Computed values

With r2SCAN+rVV10, we obtain for Sb2AsS2 in C2/m, monoclinic an electron affinity of the monolayer of 3.47 eV, a layer thickness between outermost atomic planes of 2.78 Å, an interlayer spacing in the crystal of 5.44 Å and a shortest interlayer contact of 3.42 Å.